- PdCu14Si [Amm2]: DFT-r2SCAN resistivity times mean free path along worst axis 11.7 ×10⁻¹⁶ Ω m²